DFT results

Task: estimate the r2SCAN, with independent particles result for Mn2Pd4GaSb [P4/mmm, #123].
Answer: extinction coefficient κ of the film at a wavelength of 193 nm 1.83, index of refraction of the film at 193 nm 1.75 and layer thickness d (OD = 3, λ = 193 nm) 59 nm

Q: What does r2SCAN+rVV10 with the gap of HSE06, with independent particles give for β-SbO2 [C2/c]?
A: The extinction coefficient κ of the film at a wavelength of 193 nm is 0.84 and the index of refraction of the film at 193 nm is 2.55.